First-principles data

We ran DFT-PBEsol on Be8CoIrAl2 in P-4m2 (+1% uniaxial strain along [100]) and found that its V/N is 9.1 Å3/atom. We ran DFT-r2SCAN on DyTi₂Ga₄ in I4/mmm and found that its V/N is 17.6 Å3/atom. We ran DFT-PBEsol on Si2C3 in C2/m (-1% uniaxial strain along [100]) and found that its V/N is 9.8 Å3/atom. When LaPd₅Ge₂ in Immm is calculated with DFT-r2SCAN, the V/N is 17.7 Å3/atom. When Y2FeGa in P4/mmm is calculated with DFT-r2SCAN, the V/N is 22.1 Å3/atom. When LaBr₂F in P6₃/mmc is calculated with r2SCAN+rVV10, the V/N is 26.7 Å3/atom. We ran DFT-r2SCAN on Er3Os4Ge13 in Pm-3n and found that its V/N is 18.2 Å3/atom. We ran HSE12s on HfZrCo2Zn in Imm2 (+0.75% uniaxial strain along [010]) and found that its V/N is 15.4 Å3/atom. When CaZr₂Zn₃ in P4/mmm is calculated with DFT-r2SCAN, the V/N is 20.0 Å3/atom. We ran EAM (force field) on WCu₃Al₂ in P6₃/mmc (remark: doubtful: it relaxed to a cell whose proportions differ from the given one's by over 8%) and found that its V/N is 14.4 Å3/atom. We ran DFT-r2SCAN on TaFeIrZn in F4̄3m and found that its V/N is 14.2 Å3/atom. We ran r2SCAN+rVV10 on K2NaErCl6 in P21/c and found that its V/N is 27.1 Å3/atom.